When Ti3MoAl8 in Amm2 is calculated with r2SCAN, the unit cell volume (24 atoms) is 371.2 Å³ and the volume per atom is 15.47 Å³. We ran MACE-MPA-0 (machine-learned potential) on CuSnBi in P-43m and found that its conventional cell volume is 301.0 Å³ and its number of formula units Z is 4. When Ti4Co7Sn6 in R-3m is calculated with r2SCAN, the cell volume V (hexagonal axes, 102 atoms) is 1631 Å³. When Nb2V2C3 in C2/m is calculated with PBEsol, the cell volume V (Z = 2) is 156.5 Å³ and the volume per atom is 11.18 Å³. When AgTeSe2 in I4/mmm is calculated with revPBE+D3(BJ), the volume of the unit cell is 180.3 Å³ and the number of formula units Z is 2. When La2Ir4PtGe3 in P-4m2 is calculated with r2SCAN, the cell volume V is 189.0 Å³ and the number of formula units Z is 1. We ran PBEsol on Rb2MnI6 in Fm-3m and found that its unit cell volume (36 atoms) is 1354 Å³. When Mo3RuSi4 in P-6m2 is calculated with PBEsol, the unit cell volume (8 atoms) is 112.8 Å³ and the volume per atom is 14.10 Å³. We ran r²SCAN+D3(BJ)-ATM on Y3Cu2Al in P4/mmm and found that its unit cell volume (6 atoms) is 128.5 Å³ and its volume per atom is 21.41 Å³. We ran PET-OMat-S (machine-learned potential) on ScAg3Zn8 in P3m1 and found that its unit cell volume (Z = 1) is 193.0 Å³ and its volume per atom is 16.08 Å³. We ran r2SCAN on TiTaN2 in P-6m2 and found that its unit cell volume (Z = 1) is 41.24 Å³. We ran PBE on NbFeC in Pmma and found that its volume of the unit cell (Z = 6) is 194.9 Å³.